Computed values

MAX-phase Cr<sub>2</sub>GaN was studied in r2SCAN meta-GGA, where its cell volume V (8 atoms) equals 93.04 Å³.